{"compound": "ZnNi6La12", "space_group": "Im-3", "method": "r²SCAN", "B0 [GPa]": 38}
{"compound": "NbTaHf2Ge2", "space_group": "Immm", "method": "r²SCAN", "B0 [GPa]": 163}
{"compound": "W3MoC4", "space_group": "Cm", "method": "PET-OMat-S (machine-learned potential)", "B0 [GPa]": 189}
{"compound": "Zn2AgBa", "space_group": "R-3m", "method": "r²SCAN", "B0 [GPa]": 43}
{"compound": "hexagonal Sb2Te", "space_group": "P-3m1", "method": "r2SCAN+rVV10", "B0 [GPa]": 36}
{"compound": "InNa3S3", "space_group": "C2/c", "method": "r2SCAN+rVV10", "B0 [GPa]": 29}
{"compound": "Ti6CS2", "space_group": "C2/m", "method": "r²SCAN", "B0 [GPa]": 160}
{"compound": "TiNbC2", "space_group": "P-6m2", "method": "DFT-LDA", "B0 [GPa]": 242}
{"compound": "SnMn2", "space_group": "I4/mmm", "method": "r²SCAN", "remark": "doubtful", "B0 [GPa]": 81}
{"compound": "Cu2Al", "space_group": "Immm", "method": "PET-MAD-S 1.6 (machine-learned potential)", "remark": "doubtful: it relaxed to a cell whose proportions differ from the given one's by over 8%", "B0 [GPa]": 130}
{"compound": "PdLaGeN", "space_group": "P4/nmm", "method": "r²SCAN", "B0 [GPa]": 128}
{"compound": "Cs3CuO3", "space_group": "P21/c", "method": "r2SCAN+U", "B0 [GPa]": 31}
{"compound": "Ag3RhF6", "space_group": "C2/m", "method": "r²SCAN", "B0 [GPa]": 64}
{"compound": "CeFe4As12", "space_group": "Im-3", "method": "r²SCAN", "B0 [GPa]": 126}
{"compound": "Au2SrSiS3Se", "space_group": "P1", "method": "PET-MAD-S 1.6 (machine-learned potential)", "B0 [GPa]": 28}
{"compound": "MnCu2S3", "space_group": "Fdd2", "method": "r²SCAN", "B0 [GPa]": 77}
{"compound": "CuHfSiAs", "space_group": "P4/nmm", "method": "r²SCAN", "B0 [GPa]": 136}
{"compound": "In4La4SeS", "space_group": "C2/m", "method": "GGA-PBEsol", "B0 [GPa]": 64}
{"compound": "Mo2O3", "space_group": "R-3c", "method": "r²SCAN", "B0 [GPa]": 294}
{"compound": "Al8Cr4Sc", "space_group": "I4/mmm", "method": "r²SCAN", "B0 [GPa]": 98}
{"compound": "Al2SiO5", "space_group": "C2/c", "method": "r²SCAN", "B0 [GPa]": 188, "experiment": "Al2SiO5 (sillimanite, Pnma): bulk modulus = 171 GPa (isothermal, K' refined as 4(3))"}
{"compound": "AlGaZnTe4", "space_group": "I-4", "method": "r²SCAN", "B0 [GPa]": 34}
{"compound": "Zn10Co2Y", "space_group": "Fmmm", "method": "r²SCAN", "B0 [GPa]": 106}
{"compound": "AgLaCa2F8", "space_group": "P4/mmm", "method": "r²SCAN", "B0 [GPa]": 83}
{"compound": "AlGaCuF7", "space_group": "Imma", "method": "r2SCAN+D4", "B0 [GPa]": 83}
{"compound": "PdNi", "space_group": "P4/mmm", "method": "r²SCAN", "B0 [GPa]": 195}
{"compound": "WZr2N3", "space_group": "Immm", "method": "MACE-MPA-0 (machine-learned potential)", "B0 [GPa]": 273}
{"compound": "AgPdRhTi", "space_group": "Pmmm", "method": "GGA-PBEsol", "B0 [GPa]": 199}
{"compound": "Li3Ni2RuO6", "space_group": "Fddd", "method": "r2SCAN+U", "B0 [GPa]": 128}
{"compound": "TaFeAl", "space_group": "Cmcm", "method": "r²SCAN", "B0 [GPa]": 174}
{"compound": "Ca5Au2Bi", "space_group": "I4/mcm", "method": "r²SCAN", "B0 [GPa]": 37}
{"compound": "Ga2Co3", "space_group": "R-3m", "method": "GGA-PBEsol", "B0 [GPa]": 188}